First-principles data

Compound & Space group & Case & Functional & Remark & Result & measured \\
\hline
Ca$_2$Ga$_2$O$_5$ & Ima2 & - & r²SCAN & - & rms displacement along one axis at 0 K (Ca) 0.047 Å; rms displacement along one axis at 0 K (Ga) 0.037 Å; rms displacement along one axis at 0 K (O) 0.057 Å & - \\
K$_3$Th$_2$NpN$_6$ & C2/m & - & HSE & - & computed least direct gap 2.17 eV; computed band gap with spin-orbit coupling 1.85 eV; computed least direct gap with spin-orbit coupling 1.85 eV & - \\
CaWO$_4$ & P2/c & - & HSE06+BSE & - & binding energy of the lowest direct exciton 1.402 eV; energy of the lowest bright exciton 4.143 eV; refractive index at 589 nm with excitons 2.139 & CaWO4 (I41/a): refractive index = 1.92 (at 430 nm) \\
ZrTi2PdN & P4/mmm & - & r²SCAN & metallic, and in good metals electrons carry most of the heat & bulk over shear modulus 2.00; longitudinal sound speed 6.70 km/s; transverse sound speed 3.67 km/s; mean sound speed 4.09 km/s; Debye temperature 495 K; minimum lattice thermal conductivity 1.3 W/(m K) & - \\
BaRh$_3$B$_2$ & P6/mmm & under biaxial strain of +1% in the (0001) plane & HSE & - & lowest optical phonon at the zone centre (negative if imaginary) 83.31 cm⁻¹ & - \\
NiSO$_3$·6H$_2$O & R3 & - & r2SCAN+U+rVV10 & - & magnetisation 0.12 T & - \\
YCuMgTe3 & P21/m & - & HSE06 with spin–orbit coupling & - & undoped Seebeck coefficient (600 K) -17 μV/K; undoped Seebeck coefficient (900 K) -34 μV/K & - \\
Zn(AsF$_6$)$_2$ & P$\bar{1}$ & - & r2SCAN+rVV10 & - & isochoric specific heat at 298 K 0.652 J/(g K) & - \\
Mg$_5$ZnO$_6$ & C2/m & - & r²SCAN & - & nearest neighbours (Mg–O) 2.08 Å; nearest neighbours (Zn–O) 2.13 Å & - \\
Cs$_2$KInBr$_4$ & P2/m & external pressure of 6 GPa & GGA-PBEsol & - & computed band gap 2.17 eV & - \\
CsAgP$_2$O$_6$ & P2$_1$/c & - & r²SCAN & - & field gradient Vzz (Cs) -4.59 ×10²¹ V/m²; field gradient's asymmetry (Cs) 0.89; quadrupole coupling size (Cs) 0.381 MHz; highest NQR line (Cs) 0.075 MHz; field gradient Vzz (Ag) -7.44 ×10²¹ V/m²; field gradient's asymmetry (Ag) 0.52 & - \\
BiGaGe2Te6 & R3 & temperature: 300 & Boltzmann equation in r2SCAN+rVV10 & - & mean lattice thermal conductivity at 300 K by the Boltzmann equation in r2SCAN 1.15 W/(m K); lattice thermal conductivity in its worst direction at 300 K by the Boltzmann equation in r2SCAN 0.53 W/(m K); ratio of the best direction's lattice thermal conductivity to the worst's at 300 K by the Boltzmann equation in r2SCAN 2.75; mean width of the phonons, as a share of their frequency, at 300 K by the Boltzmann equation in r2SCAN 4.20 %; share of the lattice thermal conductivity that is tunnelling between modes at 300 K by the Boltzmann equation in r2SCAN 10.00 % & - \\